Computed values

Within r2SCAN, Lu2YSiC (Cmcm) is found to have a unit cell volume (Z = 4) of 411.2 Å³.

Within PBEsol, trigonal C5Si3 (P3m1, no. 156) is found to have a unit-cell volume of 72.90 Å³, a number of atoms in the cell of 8 and a volume per atom of 9.112 Å³.